In the lab, KOH (P21/m) shows a formation enthalpy of -425 kJ/mol (298 K).
Q: What does revPBE+D3 give for monoclinic KOH (space group No. 14)?
A: The heat of formation is -1.39 eV/atom.

Q: What does r²SCAN+rVV10 give for hexagonal VWSe2S2 (space group No. 187)?
A: The heat of formation is -0.82 eV/atom.

Q: What does DFT-r2SCAN give for tetragonal Sr19O18(O2)2 (space group No. 123)?
A: The heat of formation is -2.73 eV/atom.

Q: What does SevenNet-l3i5 (machine-learned potential) give for TiMoNi (space group Fmmm) (remark: doubtful: it relaxed to a cell whose proportions differ from the given one's by over 8%)?
A: The heat of formation is -0.29 eV/atom.

Task: estimate the DFT-r2SCAN result for hexagonal SrPd5 (space group No. 191).
Answer: heat of formation -0.39 eV/atom

Q: What does DFT-HSE06 give for Hf2NiAsP (space group P63/mmc) (remark: doubtful: it includes the strain energy of another functional's geometry)?
A: The heat of formation is -1.20 eV/atom.

Task: estimate the DFT-PBEsol result for rhombohedral Ba2MgPd (space group No. 160).
Answer: heat of formation -0.32 eV/atom

Q: What does DFT-r2SCAN give for rhombohedral Sc4Sb3Se (space group No. 166)?
A: The heat of formation is -1.29 eV/atom.

Task: estimate the DFT-r2SCAN result for tetragonal TaRu5Ga4 (space group No. 123).
Answer: heat of formation -0.42 eV/atom

Task: estimate the DFT-r2SCAN result for Sr2ZnAl3 (space group Pmm2).
Answer: heat of formation -0.25 eV/atom

Task: estimate the DFT-r2SCAN result for cubic Ba2YbIrO6 (space group No. 225).
Answer: heat of formation -2.54 eV/atom

Q: What does r²SCAN+U give for NaTlPuF6 (space group P-31c)?
A: The heat of formation is -3.22 eV/atom.

Task: estimate the DFT-PBEsol result for trigonal Ga4Al2As3Sb3 (space group No. 156).
Answer: heat of formation -0.19 eV/atom

Q: What does DFT-r2SCAN give for triclinic BaRh2SiS6 (space group No. 2)?
A: The heat of formation is -1.01 eV/atom.

Task: estimate the DFT-r2SCAN result for rhombohedral Gd5Fe2B6 (space group No. 166).
Answer: heat of formation -0.41 eV/atom

Q: What does rVV10 give for HfMoSe3Te (space group P3m1)?
A: The heat of formation is -0.70 eV/atom.

Task: estimate the DFT-r2SCAN result for hexagonal CaGaPb (space group No. 194).
Answer: heat of formation -0.52 eV/atom

Task: estimate the DFT-HSE06 result for tetragonal Ba2Ag3GaAl4 (space group No. 115).
Answer: heat of formation -0.25 eV/atom

Q: What does r²SCAN+rVV10 give for triclinic C10H14Cl2MnN2O2 (space group No. 2)?
A: The heat of formation is -0.39 eV/atom.

Task: estimate the WC result for orthorhombic Zr2MnRh (space group No. 65) (remark: doubtful: it includes the strain energy of another functional's geometry).
Answer: heat of formation -0.47 eV/atom

Task: estimate the r²SCAN+U result for a random alloy of Mn1.5Ca0.5SiO4 (space group Pnma).
Answer: heat of formation -2.74 eV/atom

Task: estimate the DFT (LDA) result for orthorhombic Rb2Ag2CdHgSe4 (space group No. 21) (remark: doubtful: it includes the strain energy of another functional's geometry).
Answer: heat of formation -0.54 eV/atom

Task: estimate the r²SCAN+rVV10 result for tetragonal Cs2CuAuI6 (space group No. 139).
Answer: heat of formation -0.83 eV/atom

Q: What does DFT-HSE06 give for YCuP (space group P-6m2)?
A: The heat of formation is -1.14 eV/atom.

Q: What does DFT-r2SCAN give for Nd24C2O35 (space group P-1)?
A: The heat of formation is -3.44 eV/atom.

Task: estimate the DFT-r2SCAN result for monoclinic GaTi5S8 (space group No. 8).
Answer: heat of formation -1.46 eV/atom

Q: What does r²SCAN+rVV10 give for monoclinic C11H14Cl3NO3 (space group No. 4)?
A: The heat of formation is -0.32 eV/atom.

Task: estimate the DFT-r2SCAN result for monoclinic Ta3O4N (space group No. 11).
Answer: heat of formation -2.44 eV/atom

Q: What does DFT-r2SCAN give for Rb3Na2CeF9 (space group P-3m1)?
A: The heat of formation is -3.30 eV/atom.

Task: estimate the DFT-PBEsol result for FeCoSi (space group P63/mmc).
Answer: heat of formation -0.44 eV/atom

Task: estimate the DFT-r2SCAN result for cubic TiCoCuZn (space group No. 216).
Answer: heat of formation -0.21 eV/atom

Q: What does DFT-r2SCAN give for trigonal LaYGa2O6 (space group No. 157)?
A: The heat of formation is -2.89 eV/atom.